Calculated properties

According to GGA-PBEsol, LuPtSn (space group P-62m, #189) has a net magnetic moment of 0.00 μB/formula unit.